Computed values

Ga2AlAsSb2 [Imm2] by PBEsol → unit cell volume 319.9 Å³, number of formula units Z 2, volume per atom 26.66 Å³
HfCoNiPt [Pmmm] by r2SCAN → unit cell volume (Z = 1) 55.36 Å³